{"compound": "Rb3Na2LiI6", "space_group": "C2/m", "method": "r2SCAN+rVV10", "EFG V_zz (Na) [×10²¹ V/m²]": 0.181, "quadrupole asymmetry parameter for sodium": 0.26, "unsigned quadrupole coupling constant (QCC) of Na [MHz]": 0.455, "highest nuclear quadrupole resonance frequency of sodium [MHz]": 0.230, "EFG V_zz (Li) [×10²¹ V/m²]": 0.019, "quadrupole asymmetry parameter for lithium": 0.20}
{"compound": "BaAl2O4 (barium aluminate)", "space_group": "C2", "method": "GGA-PBEsol", "lattice parameter a [angstrom]": 8.984, "b-axis length [angstrom]": 5.189, "unit-cell edge length c [angstrom]": 8.871, "crystal density [g/cm^3]": 4.101, "average distance from each atom to its closest neighbor [angstrom]": 1.899, "β angle of the conventional unit cell [°]": 90.59, "experiment": "BaAl2O4 (P63): density 3.99 g/cm³"}
{"compound": "1L-PtTeS/1L-MoTe2", "method": "r2SCAN+rVV10", "remark": "unreliable, as it has next to no gap", "E_bind [meV Å⁻²]": 17.27, "interlayer distance d [angstrom]": 3.471, "interface dipole potential step [eV]": 0.49}
{"compound": "CaNi4Ge", "space_group": "Cmmm", "method": "r²SCAN", "remark": "metallic, and in good metals electrons carry most of the heat", "B/G ratio": 2.10, "longitudinal sound velocity [km/s]": 5.73, "S-wave velocity V_S [km/s]": 3.09, "average sound velocity [km/s]": 3.45, "Debye temperature (Θ_D) [K]": 428, "minimal lattice thermal conductivity (k_min) [W/m·K]": 1.2}
{"compound": "W3Mo3Al2", "space_group": "Pmm2", "method": "GGA-PBEsol", "DOS within ~0.2 eV of E_F [states/eV per atom]": 0.435, "VRH shear modulus G [GPa]": 140.5, "E_Hill [GPa]": 355.9, "ν (Hill average)": 0.267, "isotropic aggregate V_P [km/s]": 5.983, "transverse wave speed c_T in a polycrystalline solid [km/s]": 3.375}
{"compound": "Ru2CrGe", "space_group": "Fm-3m", "system": "(100) surface, ending in CrGe over 2 Ru, from the bulk band edges", "method": "HSE", "E_vac − E_CBM [eV]": 2.7}
{"compound": "Sc2RhIr", "space_group": "P4/mmm", "system": "193Ir nuclear gamma resonance (NGR) spectrum", "method": "r²SCAN", "chemical isomer shift of Ir relative to iridium metal [mm/s]": 1.16}
{"compound": "CaLa2YSb4", "space_group": "P2/m", "method": "r2SCAN+rVV10", "real relative permittivity (n² − k²) at 633 nm": 4.8, "dielectric loss factor ε″ at 633 nm wavelength": 7.2}